crystal, space group, theory, cell volume V (hexagonal axes) [Å³], number of formula units Z
Ga₂B₂P₃Sb, R3m, HSE, 420.1, 3